{"formula": "AuTlS2", "sg": "Pmmm", "xc": "r2SCAN", "magnetic moment [μB per formula unit]": 0.00}
{"formula": "rosiaite-type MnSb2O6", "xc": "r2SCAN", "magnetic moment [μB per formula unit]": 0.00}
{"formula": "Ga2Ca3O6", "sg": "I4/mmm", "xc": "HSE06", "magnetic moment [μB per formula unit]": 0.00}
{"formula": "SnMo2SrAs6", "sg": "P-1", "xc": "r2SCAN", "magnetic moment [μB per formula unit]": 0.00}
{"formula": "VZrS4", "sg": "P2/m", "xc": "HSE06+D3(BJ)", "remark": "another spin order may be lower", "magnetic moment [μB per formula unit]": 1.00}
{"formula": "simmonsite AlLiNa2F6", "xc": "r2SCAN", "magnetic moment [μB per formula unit]": 0.00}
{"formula": "Li2TeO4", "sg": "P2_1/c", "xc": "r²SCAN+rVV10", "magnetic moment [μB per formula unit]": 0.00}
{"formula": "Rh2NiTh3", "sg": "Cmcm", "xc": "r2SCAN", "magnetic moment [μB per formula unit]": 0.00}
{"formula": "CoTi", "sg": "Pm-3m", "xc": "PBEsol", "remark": "doubtful", "magnetic moment [μB per formula unit]": 0.00}
{"formula": "Sr2MnReSi2", "sg": "P-4m2", "xc": "PBEsol", "remark": "another spin order may be lower", "magnetic moment [μB per formula unit]": 2.56}
{"formula": "Hg2MnBr6", "sg": "P-31m", "xc": "r²SCAN+rVV10", "magnetic moment [μB per formula unit]": 0.00}
{"formula": "FeBi2TiO6", "sg": "R-3", "xc": "r2SCAN", "remark": "another spin order may be lower", "magnetic moment [μB per formula unit]": 4.0}
{"formula": "Tl4PbSe3", "sg": "I4/mcm", "xc": "r2SCAN", "magnetic moment [μB per formula unit]": 0.00}
{"formula": "PbSnSe2", "sg": "R3m", "xc": "HSE06", "magnetic moment [μB per formula unit]": 0.00}
{"formula": "NaAg(CN)2", "sg": "C2/c", "xc": "HSE06", "magnetic moment [μB per formula unit]": 0.00}
{"formula": "Mo2InAgO8", "sg": "P2/c", "xc": "HSE06", "magnetic moment [μB per formula unit]": 0.00}
{"formula": "Cr5Mn3W4Ge2Si2", "sg": "Fmm2", "xc": "HSE06", "remark": "another spin order may be lower", "magnetic moment [μB per formula unit]": 14.94}
{"formula": "La8Ba", "sg": "C2/m", "xc": "r²SCAN+rVV10", "remark": "the magnetic order is undecided", "magnetic moment [μB per formula unit]": 0.00}
{"formula": "Th3Si2", "sg": "P4/mbm", "xc": "r2SCAN", "magnetic moment [μB per formula unit]": 0.00}
{"formula": "Co2Ca3O7", "sg": "Cmc2_1", "xc": "r²SCAN+U", "magnetic moment [μB per formula unit]": 0.00}
{"formula": "Zr16Pb15CaO48", "sg": "Imm2", "xc": "HSE06", "magnetic moment [μB per formula unit]": 0.00}
{"formula": "Ta2Mn2O7", "sg": "C2/m", "xc": "PBEsol", "remark": "not the ground state", "magnetic moment [μB per formula unit]": 10.00}
{"formula": "Sc7NiI12", "sg": "R-3", "xc": "r²SCAN+rVV10", "remark": "the magnetic order is undecided", "magnetic moment [μB per formula unit]": 0.00}
{"formula": "LiGaMo2O8", "sg": "P-1", "xc": "r2SCAN", "magnetic moment [μB per formula unit]": 0.00}